DFT results

r2SCAN+rVV10 gives PbFCl-type NdOCl(001) grown on cubic Ag3PO4(100) a work of separation of 1.08 J m-2, a smallest cross-interface atomic separation of 2.46 Å and a dipole-induced potential shift at the interface of 0.506 eV.